Task: estimate the r²SCAN result for the calcium magnesium silicide CaMg$_2$Si$_2$ [I4/mmm, no. 139].
Answer: imaginary part of the interband dielectric function at 0.5 eV 8.2, imaginary part of the interband dielectric function at 0.75 eV 4.8, imaginary part of the interband dielectric function at 1 eV 5.5, imaginary part of the interband dielectric function at 1.25 eV 6.4, imaginary part of the interband dielectric function at 1.5 eV 9.1 and imaginary part of the interband dielectric function at 2 eV 21

Q: What does r²SCAN+rVV10 give for Li$_3$PSe$_4$ (lithium tetraselenophosphate) [P-43m, no. 215]?
A: The E(VB) − E(VB−1) is 0.02 eV.